La$_4$As$_2$PS [P2/m]; r2SCAN+rVV10; bulk modulus B$_0$: 77 GPa